WO3 (Cmcm, No. 63) / r²SCAN / unit-cell volume (Z = 4) 223.7 Å³ / volume per atom 13.98 Å³